[HSE03] Ba1 Ir1 O6 Si1 (P312): unit cell volume = 123.8 Å³, number of atoms in the cell = 9
[r²SCAN] Ba3 O9 Sb2 Zr1 (P3m1): cell volume V = 228.2 Å³, number of formula units Z = 1
[GFN1-xTB (tight binding)] As2 Ga6 P3 Sb1 (Pm): cell volume V (Z = 1) = 287.1 Å³, volume per atom = 23.93 Å³
[r²SCAN] strontium hydride (Fm-3m): conventional cell volume (Z = 4) = 201.4 Å³
[HSE06+D3] As1 K1 Sn1 (R3m): cell volume (hexagonal axes) = 268.3 Å³, number of atoms in the cell = 9, volume per atom = 29.81 Å³
[EAM (force field)] face-centered cubic molybdenum: unit cell volume = 69.90 Å³, number of atoms in the cell = 4, volume per atom = 17.47 Å³
[r2SCAN+rVV10] Cl11 N3 P4 (R3): volume of the unit cell (hexagonal axes) = 1379 Å³, number of formula units Z = 3, volume per atom = 25.53 Å³
[GGA-PBEsol] Ga3 In1 P4 (Amm2): unit cell volume = 342.1 Å³, number of formula units Z = 2
[PET-OMat-S (machine-learned potential)] Zr2Nb2FeCo (P4212): volume of the unit cell (12 atoms) = 203.9 Å³, volume per atom = 16.99 Å³
[rev-vdW-DF2] ruthenium tetroxide (C2/c): volume of the conventional unit cell = 306.1 Å³, number of atoms in the cell = 20, volume per atom = 15.30 Å³
[r2SCAN+D3(BJ)] Sb4Se3Te3 (Cm): cell volume V (20 atoms) = 598.9 Å³
[r2SCAN+rVV10] Sr2SnI6 (P-3m1): volume of the unit cell = 789.7 Å³, number of atoms in the cell = 18
[GFN1-xTB (tight binding)] Al1 B3 N4 (Imm2) (remark: doubtful: it relaxed to a cell whose proportions differ from the given one's by over 8%): cell volume V (Z = 2) = 184.8 Å³
[r2SCAN+U] Co1 Ga1 Nb1 O6 (P21/c): unit cell volume (Z = 4) = 364.3 Å³
[PET-OMat-S (machine-learned potential)] ordered Sr2.5Ca0.5Ag2Hg (C2/m): cell volume V (24 atoms) = 730.6 Å³
[RPBE] strontiofluorite (strontium fluoride): cell volume V = 212.2 Å³, number of formula units Z = 4
[GGA-PBEsol] Mo1 Rh3 Ti4 (P4/mmm): cell volume V (Z = 1) = 117.0 Å³
[GGA-PBEsol] Ge2 Rh1 Si1 Sr1 (I4mm): unit cell volume (Z = 2) = 190.4 Å³
[MACE-MPA-0 (machine-learned potential)] Li1 Na1 Nb1 O6 Ta1 (C2): unit cell volume = 270.9 Å³, number of formula units Z = 2, volume per atom = 13.54 Å³
[GGA-PBEsol] α-bismuth: unit-cell volume (hexagonal axes) = 206.1 Å³, number of atoms in the cell = 6, volume per atom = 34.34 Å³
[HSE] Ba2 Hf1 O6 Sn1 (Fm-3m): unit-cell volume = 570.0 Å³, number of atoms in the cell = 40
[PBE+U] Ruddlesden-Popper Sr3Fe2O6 (I4/mmm): cell volume = 313.7 Å³, number of atoms in the cell = 22
[r²SCAN] Mo3 Ta1 (Immm): unit cell volume = 129.1 Å³, number of formula units Z = 2
[LDA] HfTaIr2 (Pm): volume of the conventional unit cell (4 atoms) = 65.00 Å³
[LAK] B1 C1 Ta1 V1 (P-6m2): unit-cell volume (4 atoms) = 51.48 Å³
[SevenNet-l3i5 (machine-learned potential)] Mg8Au3Bi2 (Cmmm): volume of the unit cell = 632.9 Å³, number of formula units Z = 2
[CHGNet 0.3.0 (machine-learned potential)] B1 strontium sulfide: unit-cell volume = 223.4 Å³, number of atoms in the cell = 8
[r²SCAN] NaTh3As4 (R-3m): unit-cell volume (hexagonal axes) = 669.1 Å³, number of formula units Z = 3, volume per atom = 27.88 Å³
[OFR2] Sr2PdAg (P4/mmm): unit cell volume (Z = 1) = 107.4 Å³
[PET-OMAD-S+D3(BJ) (machine-learned potential)] CsNa4Cl5 (Immm): conventional cell volume = 500.2 Å³, number of formula units Z = 2
[GGA-PBE] Ta2O5 (I4/mmm): unit cell volume = 266.8 Å³, number of atoms in the cell = 14
[r2SCAN+U] Cu2 Nb1 O11 Ta3 (Cc): unit cell volume = 837.1 Å³, number of atoms in the cell = 68, volume per atom = 12.31 Å³